Calculated properties

r2SCAN meta-GGA gives CaY2In3 [P4/mmm] (remark: metallic, and in good metals electrons carry most of the heat) a bulk/shear modulus ratio of 1.99, a longitudinal sound velocity of 3.89 km/s, a shear sound velocity of 2.14 km/s, an average sound velocity of 2.38 km/s, a Debye characteristic temperature of 237 K and a κ_min of 0.51 W m⁻¹ K⁻¹.
r2SCAN meta-GGA predicts that tetragonal intermetallic FeNi2 [I4/mmm] has a V/N of 10.9 Å3/atom.